DFT results

Compound & Symmetry & Theory & Result & observed \\
\hline
LiRa2ReO6 & Fm-3m & r2SCAN & ΔE_hull 0.0 meV/atom; atomization energy per atom 5.42 eV atom⁻¹; D_calc 8.64 g/cm^3; energy of formation including the spin-orbit interaction -2.508 eV atom⁻¹ & - \\
Ba4Cu3SnO9 & Pm-3n & r2SCAN+U & ΔE_hull 35 meV/atom; D_calc 6.53 g/cm^3; energy of formation including the spin-orbit interaction -2.070 eV atom⁻¹ & - \\
TlCdZrF7 & Cmcm & r2SCAN & ΔE_hull 2 meV/atom; atomization energy per atom 4.69 eV atom⁻¹; D_calc 5.58 g/cm^3; energy of formation including the spin-orbit interaction -3.171 eV atom⁻¹ & - \\
SrMgOsO6 & P312 & r2SCAN & ΔE_hull 23 meV/atom; atomization energy per atom 5.15 eV atom⁻¹; D_calc 5.35 g/cm^3; energy of formation including the spin-orbit interaction -1.968 eV atom⁻¹ & - \\
RaPbZrTiO6 & P4mm & r2SCAN & ΔE_hull 39 meV/atom; atomization energy per atom 6.16 eV atom⁻¹; D_calc 7.74 g/cm^3; energy of formation including the spin-orbit interaction -2.961 eV atom⁻¹ & - \\
SrSn(PO4)2 & P-3 & r2SCAN & ΔE_hull 27 meV/atom; atomization energy per atom 5.43 eV atom⁻¹; D_calc 4.29 g/cm^3; energy of formation including the spin-orbit interaction -2.550 eV atom⁻¹ & SrSn(PO4)2 (C2/c): density 4.146 g/cm³ (single crystal, 298 K, X-ray density, single-crystal X-ray diffraction) \\
Ca3Sc2(SeO3)6 & R-3c & r2SCAN & ΔE_hull 0.0 meV/atom; atomization energy per atom 4.78 eV atom⁻¹; D_calc 3.75 g/cm^3 & - \\
Sr6SbAs2P & P2_1/c & r2SCAN+rVV10 & ΔE_hull 97 meV/atom; atomization energy per atom 3.63 eV atom⁻¹; D_calc 3.77 g/cm^3; energy of formation including the spin-orbit interaction -1.221 eV atom⁻¹ & - \\